Computed values

Compound  Space group  Functional  Remark  Result
YbPrS3  Cmcm, no. 63  DFT-r2SCAN  4f levels left out  total density of states (TDOS) at E_F 0.15 per eV per atom; band-structure Sommerfeld coefficient γ_band 1.70 mJ/(mol K²); volumetric mass density 5.77 g cm⁻³; total magnetization excluding the 4f moments of praseodymium 0.00 μB per formula unit; E_form (SOC) -2.230 eV per atom
amorphous W52Zr48  -  DFT-r2SCAN  a learned potential made the glass  total density of states (TDOS) at E_F 0.87 per eV per atom; γ_band 2.4 ×10⁻⁴ k_B/K per atom
CmAtO5  C2/c, no. 15  DFT-r2SCAN  -  total density of states (TDOS) at E_F 0.04 per eV per atom; band-structure Sommerfeld coefficient γ_band 0.12 ×10⁻⁴ k_B/K per atom; volumetric mass density 8.16 g cm⁻³; net magnetisation 0.00 μB per formula unit; E_form (SOC) -1.227 eV per atom
antiperovskite InSm3N  -  DFT-r2SCAN  -  total density of states (TDOS) at E_F 0.36 per eV per atom; band-structure Sommerfeld coefficient γ_band 4.20 mJ/(mol K²); volumetric mass density 8.01 g cm⁻³
amorphous Ni44Pt31P25  -  DFT-r2SCAN  a learned potential made the glass  total density of states (TDOS) at E_F 0.52 per eV per atom; γ_band 1.4 ×10⁻⁴ k_B/K per atom
Eu3Mn2CmO8  Amm2, no. 38  r²SCAN+U  -  total density of states (TDOS) at E_F 0.89 per eV per atom; band-structure Sommerfeld coefficient γ_band 2.53 ×10⁻⁴ k_B/K per atom; volumetric mass density 8.60 g cm⁻³; net magnetisation 18.41 μB per formula unit; E_form (SOC) -2.949 eV per atom
amorphous Ni50Y50  -  DFT-r2SCAN  a learned potential made the glass  total density of states (TDOS) at E_F 0.77 per eV per atom; γ_band 2.2 ×10⁻⁴ k_B/K per atom
amorphous Ni67Ca16W5P12  -  DFT-r2SCAN  a learned potential made the glass  total density of states (TDOS) at E_F 0.74 per eV per atom; γ_band 2.0 ×10⁻⁴ k_B/K per atom
Ga4Sm9  I4/m, no. 87  DFT-r2SCAN  -  total density of states (TDOS) at E_F 0.73 per eV per atom; band-structure Sommerfeld coefficient γ_band 22.5 mJ/(mol K²); volumetric mass density 7.50 g cm⁻³
TbCo4B  P6/mmm  DFT-r2SCAN  -  total density of states (TDOS) at E_F 0.55 per eV per atom; band-structure Sommerfeld coefficient γ_band 7.80 mJ/(mol K²); volumetric mass density 9.13 g cm⁻³; M_tot (excl. 4f) 4.44 μB per formula unit
amorphous Nb30Cu20Ni20Ti15Zr15  -  DFT-r2SCAN  a learned potential made the glass  total density of states (TDOS) at E_F 0.89 per eV per atom; γ_band 2.5 ×10⁻⁴ k_B/K per atom
amorphous W79B21  -  DFT-r2SCAN  a learned potential made the glass  total density of states (TDOS) at E_F 0.51 per eV per atom; γ_band 1.4 ×10⁻⁴ k_B/K per atom
amorphous W80Mo20  -  DFT-r2SCAN  a learned potential made the glass; some cells are partly ordered  total density of states (TDOS) at E_F 0.70 per eV per atom; γ_band 1.9 ×10⁻⁴ k_B/K per atom
amorphous Cu50Nb12.5Ni12.5Ti12.5Zr12.5  -  DFT-r2SCAN  a learned potential made the glass  total density of states (TDOS) at E_F 0.72 per eV per atom; γ_band 2.0 ×10⁻⁴ k_B/K per atom
amorphous Ta51Ti49  -  DFT-r2SCAN  a learned potential made the glass; some cells are partly ordered  total density of states (TDOS) at E_F 1.1 per eV per atom; γ_band 3.0 ×10⁻⁴ k_B/K per atom
amorphous W50Ir40Ta10  -  DFT-r2SCAN  a learned potential made the glass  total density of states (TDOS) at E_F 0.66 per eV per atom; γ_band 1.9 ×10⁻⁴ k_B/K per atom